Simulation summary

compound  symmetry  system  functional  remark  result
RbAgHfF6  P-31c  -  r2SCAN meta-GGA  -  Rb 4p PDOS per atom integrated over occupied states 6.0; mean energy of the filled rubidium 4p states measured from the valence band edge -8.52 eV; Ag 4d PDOS per atom integrated over occupied states 10; mean energy of the filled silver 4d states measured from the valence band edge -0.46 eV; Hf 5d PDOS per atom integrated over occupied states 1.4; mean energy of the filled hafnium 5d states measured from the valence band edge -4.61 eV
TaRuSb  F-43m  N on Sb's site  r2SCAN with HSE06 band edges  further charges may be stable  unpaired electron number in the q = +4 state 0.00; unpaired electron number in the q = +1 state 1; unpaired electron number in the q = 0 state 0.00; unpaired electron number in the q = -1 state 1; unpaired electron number in the q = -2 state 0.00; unpaired electron number in the q = -3 state 1